- full-Heusler TaFe₂Al, at 8 GPa: LC-ωPBE calculated E_g^dir 6.484 eV
- SrZnF4 (I41/a): HISS calculated E_g^dir 8.688 eV
- MgCd₂Te₃ (Cmc2₁, no. 36): CAM-B3LYP calculated E_g^dir 4.575 eV
- CuInSnTe₃Se (P1, no. 1): rMS-RPBEl calculated E_g^dir 0.520 eV